Simulation summary

monoclinic CsTiCl<sub>3</sub> (C2/m, monoclinic); r2SCAN+U+rVV10; elastic tensor component C<sub>11</sub>: 37.1 GPa; elastic tensor component C<sub>12</sub>: 12.4 GPa; elastic tensor component C<sub>13</sub>: 8.4 GPa; elastic tensor component C<sub>22</sub>: 38.0 GPa; elastic tensor component C<sub>23</sub>: 8.0 GPa; elastic tensor component C<sub>33</sub>: 49.6 GPa
rhombohedral B<sub>6</sub>P (R-3m, rhombohedral); vdW-DF2; volume: 8.9 Å3/atom
tetragonal Zr<sub>2</sub>Pd<sub>2</sub>InBi (I-42d, tetragonal); GW (G0W0 from r2SCAN); quasiparticle renormalization factor Z at the VBM: 0.75; spectral weight of the quasiparticle peak at the CBM: 0.75
hexagonal InS (P-6m2, hexagonal); r2SCAN+rVV10 shifted to the HSE06 gap; theoretical excess of the optical onset over the energy gap: 0.08 eV; energy at which direct absorption first reaches 10 per micrometre: 3.42 eV; direct absorption coefficient at 589 nm: 2.1 per μm; ideal solar conversion efficiency of a 0.5 micron thick PV cell without phonon-assisted absorption: 24.9 %
orthorhombic TaWIr<sub>2</sub> (Pmma, orthorhombic); r2SCAN; Drude plasma frequency: 6.06 eV; rms Fermi velocity ⟨v_F²⟩^(1/2): 6.15 ×10⁵ m/s; ρ<sub>0</sub> × λ: 8.88 ×10⁻¹⁶ Ω m²; min. plasma freq.: 5.44 eV; maximum plasma energy ħω_p: 6.49 eV; product of resistivity and electron mean free path along the most favourable axis: 7.77 ×10⁻¹⁶ Ω m²
chalcopyrite InGaP2 (I-42d), temperature: 300, bands: hse06, carriers: holes, doping: 19; AMSET without the carriers' screening of phonons (r2SCAN's bands fitted to HSE06's, without spin-orbit coupling); hole POP scattering rate at room temperature (undoped crystal): 18.7 per ps; Seebeck coefficient calculated with AMSET at room temperature and a hole concentration of 10¹⁹ cm⁻³: 331 uV/K
monoclinic Ca<sub>2</sub>GaSnN<sub>3</sub> (P2<sub>1</sub>/m, monoclinic); HSE06; theoretical min. direct gap: 1.99 eV; ρ<sub>calc</sub>: 4.81 g/cm³
InP, Mg<sub>In</sub>-P<sub>In</sub> complex; HSE06 (remark: shallow levels aren't counted); max. stable charge state: 1 e; minimum stable defect charge q: -1 e
hexagonal Tl<sub>3</sub>BO<sub>3</sub> (P6<sub>3</sub>/m, hexagonal); r2SCAN; effective mass of electrons: 0.39 m_0
monoclinic Zr<sub>2</sub>Te (C2/m, monoclinic); HSE06; theoretical E<sub>g</sub> (with SOC): 0.00 eV
monoclinic Ca<sub>2</sub>Co (C2/m, monoclinic); r2SCAN+rVV10; elastic tensor component C<sub>44</sub>: 17.1 GPa; elastic tensor component C<sub>55</sub>: 15.1 GPa; elastic tensor component C<sub>66</sub>: 6.6 GPa; elastic tensor component C<sub>15</sub>: 0.9 GPa; elastic tensor component C<sub>25</sub>: -5.7 GPa; elastic tensor component C<sub>35</sub>: -4.7 GPa
C7H9NO6S (P-1), at 1.5 GPa; HSE06+D3(BJ); theoretical lowest direct band-gap energy E<sub>dir</sub>: 4.181 eV